First-principles data

| formula | symmetry | case | functional | result |
|---|---|---|---|---|
| Sr4NiPd3B4N4 | Pm | - | r2SCAN | surface energy of the most stable facet and termination 0.58 J/m²; Φ (lowest-energy face, lowest-energy termination) 3.11 eV |
| Fe7AlB6 | P-1 | element: Al | r2SCAN | surface energy of the most stable facet and termination 2.19 J/m²; Φ (lowest-energy face, lowest-energy termination) 4.90 eV; Al fraction of the lowest-energy surface in top view 17 % |